DFT results

With r2SCAN, we obtain for glassy SiO0.255N1.163 (remark: a learned potential made the glass) a static dielectric constant of 7.82.

With r2SCAN, we obtain for glassy 29.1Al2O3·28.3In2O3·42.5ZnO (remark: a learned potential made the glass) a static dielectric constant of 12.189.

With r2SCAN, we obtain for glassy 70.8ZnO·12.4Ga2O3·16.9SiO2 (remark: a learned potential made the glass) a static dielectric constant of 10.887.

With r2SCAN, we obtain for glassy Si0.92Al0.08O0.135N1.217 (remark: a learned potential made the glass) a static dielectric constant of 8.521.

With r2SCAN, we obtain for glassy B54N46 (2.716 g/cc) (remark: a learned potential made the glass) a static dielectric constant of 9.027.

With r2SCAN, we obtain for amorphous Sn53Ge25Si13Zn9 oxide (remark: a learned potential made the glass) a static dielectric constant of 11.4.

With r2SCAN, we obtain for glassy 57.8SiO2·19.3ZrO2·16CaO·7B2O3 (remark: a learned potential made the glass) a static dielectric constant of 6.847.

Calculations on glassy B44C21H35 (at.%, 2.160 g/cc) with r2SCAN (remark: a learned potential made the glass) yield a static dielectric constant of 11.1.

Calculations on glassy 68.1Y2O3·31.9TiO2 with r2SCAN (remark: a learned potential made the glass) yield a static dielectric constant of 20.091.

Calculations on glassy 29.9In2O3·19.4Ga2O3·34.3SnO2·16.4ZnO with r2SCAN (remark: a learned potential made the glass) yield a static dielectric constant of 14.902.

With r2SCAN, we obtain for amorphous B61Si23Y16 oxide (remark: a learned potential made the glass) a static dielectric constant of 6.009.

Calculations on glassy Ge5As36Se59 with r2SCAN (remark: a learned potential made the glass) yield a static dielectric constant of 10.130.

With r2SCAN, we obtain for amorphous As23Se61Te16 (remark: a learned potential made the glass) a static dielectric constant of 13.751.

Calculations on glassy Ge19As39S42 with r2SCAN (remark: a learned potential made the glass) yield a static dielectric constant of 9.959.

Calculations on glassy 54HfO2·20.4Al2O3·19Y2O3·6.6La2O3 with r2SCAN (remark: a learned potential made the glass) yield a static dielectric constant of 17.328.

With r2SCAN, we obtain for glassy 48.1SnO2·23.5In2O3·28.4HfO2 (remark: a learned potential made the glass) a static dielectric constant of 17.331.

With r2SCAN, we obtain for amorphous Si55Ca36Mg9 oxide (remark: a learned potential made the glass) a static dielectric constant of 7.930.

With r2SCAN, we obtain for amorphous Ge14Sb9Te77 (remark: a learned potential made the glass) a static dielectric constant of 33.565.

Calculations on amorphous Zr69Al19Hf6Y6 oxide with r2SCAN (remark: a learned potential made the glass) yield a static dielectric constant of 20.646.

With r2SCAN, we obtain for glassy 61.3Al2O3·30.6SiO2·8.1ZrO2 (remark: a learned potential made the glass) a static dielectric constant of 8.377.

With r2SCAN, we obtain for glassy 78SiO2·22ZnO (remark: a learned potential made the glass) a static dielectric constant of 5.007.

Calculations on amorphous Al56Hf34Ti10 oxide with r2SCAN (remark: a learned potential made the glass) yield a static dielectric constant of 15.024.

With r2SCAN, we obtain for glassy Si0.7Y0.18B0.12O0.619N0.821 (remark: a learned potential made the glass) a static dielectric constant of 8.962.

Calculations on glassy 31.2Al2O3·34.7SiO2·26.4GeO2·7.6La2O3 with r2SCAN (remark: a learned potential made the glass) yield a static dielectric constant of 9.117.

With r2SCAN, we obtain for amorphous Si37B33Al30 oxide (remark: a learned potential made the glass) a static dielectric constant of 4.617.

With r2SCAN, we obtain for glassy 78.8SiO2·7.9Al2O3·7.9Y2O3·5.5B2O3 (remark: a learned potential made the glass) a static dielectric constant of 5.749.

With r2SCAN, we obtain for glassy 62.4SiO2·17.6La2O3·20HfO2 (remark: a learned potential made the glass) a static dielectric constant of 11.636.

With r2SCAN, we obtain for glassy Ge15As21Te49Se15 (remark: a learned potential made the glass) a static dielectric constant of 19.9.

Calculations on glassy 66.7Ta2O5·33.3SrO with r2SCAN (remark: a learned potential made the glass) yield a static dielectric constant of 16.144.

With r2SCAN, we obtain for glassy As50S50 (at.%) (remark: a learned potential made the glass) a static dielectric constant of 8.519.

Calculations on glassy 94.7HfO2·5.3Y2O3 with r2SCAN (remark: a learned potential made the glass) yield a static dielectric constant of 20.2.

With r2SCAN, we obtain for glassy 51.2Ga2O3·29.5MgO·15.5ZnO·3.9In2O3 (remark: a learned potential made the glass) a static dielectric constant of 11.884.